{"formula": "monoclinic Cs₂Ba₂TeO₆", "sg": "No. 12", "xc": "r2SCAN meta-GGA", "mean electron effective mass [m_e]": 0.53}
{"formula": "rhombohedral RbYBe₂Cl₈", "sg": "No. 148", "xc": "r2SCAN+rVV10", "mean electron effective mass [m_e]": 3.50}
{"formula": "ZrSeSBr2", "sg": "P-1", "xc": "r2SCAN+rVV10", "mean electron effective mass [m_e]": 4.10}
{"formula": "CaGaAlS4", "sg": "Cmcm", "xc": "r2SCAN meta-GGA", "mean electron effective mass [m_e]": 0.51}
{"formula": "triclinic C₃₆H₂₆S₄", "sg": "No. 2", "xc": "r2SCAN+rVV10", "mean electron effective mass [m_e]": 1.80}
{"formula": "NaBaZnBi", "sg": "F-43m", "xc": "DFT-LDA", "remark": "doubtful", "mean electron effective mass [m_e]": 0.18}
{"formula": "monoclinic C₆H₁₂N₂O₄Sn", "sg": "No. 15", "xc": "r2SCAN+rVV10", "remark": "doubtful", "mean electron effective mass [m_e]": 7.32}
{"formula": "monoclinic Cu₂BeSiS₃Se", "sg": "No. 8", "xc": "r2SCAN+SOC", "mean electron effective mass [m_e]": 0.42}
{"formula": "SrAcAl3O7", "sg": "Cmm2", "xc": "r2SCAN meta-GGA", "mean electron effective mass [m_e]": 0.42}
{"formula": "Ba5As2O2", "sg": "Fmmm", "xc": "r2SCAN+rVV10", "mean electron effective mass [m_e]": 0.37}
{"formula": "α-silicon nitride", "case": "sheared by +1.8% between the [0001] and [112̄0] axes", "xc": "DFT (PBEsol)", "mean electron effective mass [m_e]": 0.69, "expt.": "Si3N4 (amorphous): electron mass 0.5 m_e (film, approximate value)"}
{"formula": "LiHfIrSi", "sg": "F-43m", "xc": "r2SCAN meta-GGA", "mean electron effective mass [m_e]": 0.50}
{"formula": "Ac2O3", "sg": "P-3m1", "case": "-3% biaxial strain in the (0001) plane, other dimensions held", "xc": "r2SCAN meta-GGA", "mean electron effective mass [m_e]": 0.91}
{"formula": "tetragonal NaLiSe", "sg": "No. 131", "xc": "r2SCAN meta-GGA", "mean electron effective mass [m_e]": 0.29}
{"formula": "monoclinic Na₂CdUS₄", "sg": "No. 10", "xc": "r2SCAN meta-GGA", "mean electron effective mass [m_e]": 4.60}
{"formula": "monoclinic AsOF", "sg": "No. 9", "case": "biaxial ε_∥ = +2%, (100) plane", "xc": "r2SCAN+D3(BJ)", "mean electron effective mass [m_e]": 0.89}
{"formula": "orthorhombic sodium calcium phosphate (NaCaPO₄)", "sg": "No. 63", "xc": "r2SCAN meta-GGA", "mean electron effective mass [m_e]": 0.51}
{"formula": "monoclinic ZnAl₂Se₂S₂", "sg": "No. 6", "xc": "r2SCAN meta-GGA", "mean electron effective mass [m_e]": 0.24}
{"formula": "monoclinic C₄H₁₀Se", "sg": "No. 4", "case": "pressurized to 3 GPa", "xc": "optB88-vdW", "mean electron effective mass [m_e]": 1.06}
{"formula": "triclinic TiTa₃(PO₄)₆", "sg": "No. 1", "xc": "r2SCAN+U", "mean electron effective mass [m_e]": 7.20}
{"formula": "monoclinic GaAl₂Te₃", "sg": "No. 12", "xc": "DFT-LDA", "mean electron effective mass [m_e]": 0.23}
{"formula": "GeSe2", "sg": "I-42d", "case": "+1.6% biaxial strain in the (001) plane", "xc": "DFT (PBEsol)", "mean electron effective mass [m_e]": 0.57}
{"formula": "cubic Cu₆VWSe₈", "sg": "No. 216", "xc": "r2SCAN meta-GGA", "mean electron effective mass [m_e]": 2.90}
{"formula": "monoclinic CsRbThPbS₄", "sg": "No. 10", "xc": "r2SCAN meta-GGA", "mean electron effective mass [m_e]": 0.76}
{"formula": "monoclinic C₂H₁₀N₂O₆P₂Zn₂", "sg": "No. 14", "xc": "r2SCAN+rVV10", "mean electron effective mass [m_e]": 1.60}
{"formula": "rhombohedral NaLiF₂", "sg": "No. 166", "xc": "r2SCAN meta-GGA", "mean electron effective mass [m_e]": 0.69}
{"formula": "rhombohedral HgCd₂S₂Se", "sg": "No. 160", "xc": "MVS", "mean electron effective mass [m_e]": 0.15}
{"formula": "monoclinic C₃₄H₁₆", "sg": "No. 14", "case": "biaxial ε_∥ = -1.5%, (001) plane", "xc": "SCAN+rVV10", "mean electron effective mass [m_e]": 1.28}
{"formula": "hexagonal chloroform (CHCl₃)", "sg": "No. 173", "case": "pressurized to 8 GPa", "xc": "TASK", "mean electron effective mass [m_e]": 1.20}
{"formula": "orthorhombic AgSe₂O₅", "sg": "No. 60", "xc": "r2SCAN meta-GGA", "mean electron effective mass [m_e]": 4.70}
{"formula": "monoclinic FeIn₃Ti₂O₁₀", "sg": "No. 4", "xc": "r2SCAN+U", "mean electron effective mass [m_e]": 0.41}
{"formula": "monoclinic CsHgBr₃", "sg": "No. 15", "xc": "r2SCAN+rVV10", "mean electron effective mass [m_e]": 0.49}